Simulation summary

Formula, Symmetry, Functional, Result
tetragonal CoPd4Pt5, P4/mmm, DFT (r2SCAN), resistivity–mean free path product along the worst axis 11.1 ×10⁻¹⁶ Ω m²; spin polarisation of the current 15 %
monoclinic Ni2S5Sr2Zr, C2/m, DFT (r2SCAN), resistivity–mean free path product along the worst axis 665 ×10⁻¹⁶ Ω m²
monoclinic B5Ba2Ru3, C2, DFT (r2SCAN), resistivity–mean free path product along the worst axis 56.2 ×10⁻¹⁶ Ω m²
orthorhombic Ca2GaMnO5, Ima2, r²SCAN+U, resistivity–mean free path product along the worst axis 115 ×10⁻¹⁶ Ω m²; spin polarisation of the current 100 %
Ag2MgInSe4, I-4, r²SCAN+rVV10, resistivity–mean free path product along the worst axis 32.4 ×10⁻¹⁶ Ω m²
tetragonal CoSc5Zn4, P4/mmm, DFT (r2SCAN), resistivity–mean free path product along the worst axis 18.0 ×10⁻¹⁶ Ω m²; spin polarisation of the current 21 %
orthorhombic CuGa2Pd3, Ibam, DFT (r2SCAN), resistivity–mean free path product along the worst axis 15.6 ×10⁻¹⁶ Ω m²
rhombohedral Fe17N3Nd2, R-3m, DFT (r2SCAN), resistivity–mean free path product along the worst axis 37.8 ×10⁻¹⁶ Ω m²; spin polarisation of the current 33 %
monoclinic Al3C3Sc4V2, C2/c, DFT (r2SCAN), resistivity–mean free path product along the worst axis 60.6 ×10⁻¹⁶ Ω m²
TbNiAl, P-62m, DFT (r2SCAN), resistivity–mean free path product along the worst axis 21.7 ×10⁻¹⁶ Ω m²
monoclinic Mo2Ni5Pt2, C2/m, DFT (r2SCAN), resistivity–mean free path product along the worst axis 20.9 ×10⁻¹⁶ Ω m²
Cr5Ir, P4/mmm, DFT (r2SCAN), resistivity–mean free path product along the worst axis 28.0 ×10⁻¹⁶ Ω m²; spin polarisation of the current 43 %
tetragonal Ga3RhTi4, P4/mmm, DFT (r2SCAN), resistivity–mean free path product along the worst axis 15.7 ×10⁻¹⁶ Ω m²; spin polarisation of the current 8 %
CaAu8Bi3, R3m, DFT (r2SCAN), resistivity–mean free path product along the worst axis 38.4 ×10⁻¹⁶ Ω m²
orthorhombic AgCr3O9, C2221, r²SCAN+U, resistivity–mean free path product along the worst axis 199 ×10⁻¹⁶ Ω m²; spin polarisation of the current 100 %
tetragonal Ca2MgRhSr, P4/mmm, DFT (r2SCAN), resistivity–mean free path product along the worst axis 26.0 ×10⁻¹⁶ Ω m²; spin polarisation of the current -11 %